Compound	Symmetry	Theory	Result
Co₁₂Ir₂₃Zn₁₃	P3m1, #156	r2SCAN meta-GGA	unit cell volume (Z = 1) 639.4 Å³
β-salt of tartar	-	r2SCAN meta-GGA	unit cell volume (24 atoms) 371.9 Å³; volume per atom 15.50 Å³